Computed values

Calculations on AgCuCl2 (space group P3m1) with PET-OMat-S (machine-learned potential) yield a volume of the conventional unit cell of 91.83 Å³ and a number of formula units Z of 1. With vdW-DF2, we obtain for La2ScAlO6 (space group C2/m) a volume of the conventional unit cell of 257.7 Å³, a number of formula units Z of 2 and a volume per atom of 12.89 Å³.